Computed values

- orthorhombic Na1 O1 Pa1 S2 (space group Cmcm): r2SCAN number of electrons in occupied 6d states per Pa atom 2.1, normalized first moment of the occupied Pa 6d projected density of states about the VBM -4.33 eV, number of electrons in occupied 5f states per Pa atom 1.6, normalized first moment of the occupied Pa 5f projected density of states about the VBM -2.43 eV, number of electrons in occupied 2p states per O atom 4.6, normalized first moment of the occupied O 2p projected density of states about the VBM -4.05 eV
- ZnO (11-20) (P63mc) on InF3 (01-12) (R-3c): r2SCAN+rVV10 interfacial work of separation 1.79 J m-2, shortest film–substrate distance 2.04 Å, interface dipole barrier -0.835 eV
- amorphous Al43Si38Zr10B9 oxynitride with 16% N: r2SCAN+rVV10 (remark: a learned potential made the glass) site-averaged Al Born charge 2.82 e, site-averaged B Born charge 2.18 e, site-averaged N Born charge -2.17 e, site-averaged O Born charge -1.86 e, site-averaged Si Born charge 3.22 e, site-averaged Zr Born charge 4.35 e
- orthorhombic Cu1 Mg6 Rh5 (space group Immm): r2SCAN interband imaginary permittivity ε″ at 3 eV 7.8, interband imaginary permittivity ε″ at 5 eV 5.7
- orthorhombic As1 Ti2 (space group Pnma): r2SCAN mean Ti Bader volume 12.3 Å³, mean As Bader volume 23.2 Å³
- orthorhombic As1 N1 Sr4 Te1 (space group Cmcm), p-type conduction: HSE06 with spin–orbit coupling Seebeck coefficient α for a doping density of 1e+18/cm³ at 900 K 643 μV/K, Seebeck coefficient α for a doping density of 1e+19/cm³ at 900 K 451 μV/K, Seebeck coefficient α for a doping density of 1e+20/cm³ at 900 K 261 μV/K, Seebeck coefficient α for a doping density of 1e+21/cm³ at 900 K 104 μV/K
- tetragonal Cu3 S4 Sn1 (space group I-42m): r2SCAN interband imaginary permittivity ε″ at 3 eV 3.6, interband imaginary permittivity ε″ at 5 eV 6.9
- monoclinic Ga1 Sc1 Zn11 (space group C2/m): r2SCAN volume-normalised absorption cross-section of a small spherical particle in water over 400–700 nm 7.1 μm²/μm³, volume-normalised absorption cross-section of a small spherical particle in water over 700–1350 nm 3.3 μm²/μm³
- Zr2Cu2Ga (space group Immm): r2SCAN modulus of the copper nuclear quadrupole coupling e²Qq/h 11.5 MHz, maximum copper nuclear quadrupole resonance (NQR) frequency 5.92 MHz, electric field gradient V_zz at Ga 2.33 ×10²¹ V/m², Ga quadrupolar asymmetry parameter η_Q 0.20, modulus of the gallium nuclear quadrupole coupling e²Qq/h 9.65 MHz, maximum gallium nuclear quadrupole resonance (NQR) frequency 4.86 MHz
- hexagonal Ge3 La2 Zn6 (space group P-62m), p-type conduction: r2SCAN with spin–orbit coupling (remark: The undoped crystal's own electrons and holes change the coefficient by 10 μV/K or more up to 10²⁰ per cm³ at 300 K, up to 10²⁰ at 600 K and up to 10²¹ at 900 K, and the second set's often at heavier doping and lower temperature too. Those values, of which some even have their sign reversed, hang on the overlap, and on giving electrons and holes the same relaxation time. r2SCAN can close a real gap. HSE06 gives these bands no gap) max. power factor/τ (T = 300 K) 8.7 ×10¹⁰ W/(m K² s), max. power factor/τ (T = 600 K) 22 ×10¹⁰ W/(m K² s), max. power factor/τ (T = 900 K) 25 ×10¹⁰ W/(m K² s)
- triclinic La7 O30 Ta3 W4 (space group P-1): r2SCAN+rVV10 magnetic moment per atom 0.00 μB per atom
- cubic F6 Ga2 Mo1 Na1 (space group Fm-3m): r2SCAN+rVV10 (remark: doubtful) directionally averaged hole effective mass (harmonic mean) 6.810 m_e
- ZnTe (110) (F-43m) deposited on MnTiO3 (10-14) (R-3): r2SCAN+rVV10 with HSE06 band edges valence-band edge of ZnTe above that of MnTiO3 1.55 eV, conduction-band edge of ZnTe above that of MnTiO3 0.231 eV
- hexagonal Al6 Ca1 Cu4 (space group P-6m2): r2SCAN compression modulus 100 GPa
- orthorhombic As1 Rh1 Se1 (space group Pmn21): HSE06 calculated minimum direct band gap 1.60 eV
- tetragonal Rh1 Ru4 V5 (space group P4/mmm): r2SCAN shortest V–Ru distance 2.59 Å, shortest V–Rh distance 2.63 Å